crystal, symmetry, theory, result
La4SnPSe2, "P2/m, #10", r2SCAN+rVV10, modulus of elasticity in shear 37.9 GPa; E 95.5 GPa; lateral contraction ratio ν 0.26; density 5.97 g/cc; bulk modulus under hydrostatic loading 66.0 GPa; universal anisotropic index 1.3
C26H20MnN10O4S2, "P-1, #2", r2SCAN+rVV10, electron effective mass mn* (density of states) 4.2 m0; CB effective density of states at 300 K 2.2e+20 cm⁻³; gap to the next-higher conduction band in the same spin channel 0.33 eV; spin splitting between the conduction band edges 0.01 eV; DOS effective mass m*_DOS (holes) 11 m0; hole effective density of states (Nv) at 300 K 8.6e+20 cm⁻³
intermetallic CaRhIrAl2, "P4/nmm, #129", DFT (r2SCAN), real permittivity ε′ at 633 nm -4.4; imaginary dielectric function ε2(633 nm) 22
K2NiBr2Cl2, "Fmmm, #69", r2SCAN+U+rVV10, mean Bader basin volume V_Bader of K 20.9 Å^3; mean Bader basin volume V_Bader of Ni 16.2 Å^3; mean Bader basin volume V_Bader of Br 40.7 Å^3; mean Bader basin volume V_Bader of Cl 32.5 Å^3